Crystal  Space group  Theory  Remark  Formation enthalpy [eV per atom]
Zr3MoC4  I4/mmm, no. 139  DFT (LDA)  -  -0.67
WRu2Si  P4/mmm, no. 123  r2SCAN+rVV10  doubtful: it includes the strain energy of another functional's geometry  -0.36
CaLa3Pd12  P4/mmm, no. 123  DFT-r2SCAN  -  -0.75
ordered BaSe0.5S0.5  Pmmn, no. 59  r2SCAN+rVV10  -  -2.42
Cs2SrH2Cl2  I4/mmm, no. 139  r2SCAN+rVV10  -  -1.56
ordered La3In0.5Ga0.5  P4/mmm, no. 123  DFT-r2SCAN  -  -0.34
LaIr3Rh2  P6/mmm  optB88-vdW  -  -0.39
InSnSiN3  Pmn2_1, no. 31  r2SCAN+rVV10  -  -0.43